ZrNb2 (#227) by r2SCAN (remark: the magnetic order is undecided) -> magnetic moment 0.1 μB per atom
Mg2In5Ga (#99) by PBE -> magnetic moment 0.0 μB per atom
ScInN2 (R-3m), -1.2% biaxial strain in the (10-10) plane by PBEsol -> average volume per atom 12 Å3/atom
w-boron nitride (#186), (10-10) biaxial strain, ε = -3.6% by PBE -> ΔE vs. the undeformed cell 54.80 meV atom⁻¹, mean biaxial stress (tension positive) -42.35 GPa
potassium metagermanate (#36) by r2SCAN -> magnetic moment 0.0 μB per atom
MgZnTe2 (P3m1), (11-20) surface, 6.7 Å film by PW91 (remark: doubtful: it includes the strain energy of another functional's geometry) -> surface formation energy 0.3 J m-2
1T-PtSSe, nanosheet, 2-layer by PBE+D3(BJ) -> cleaving energy 0.7 J m-2
ZrCrB4 (#65) by PBE -> K0 252 GPa